Simulation summary

Crystal	Symmetry	Case	Functional	Surface energy [J/m²]
PtZn	No. 221	(110)-oriented surface	PBE	1.09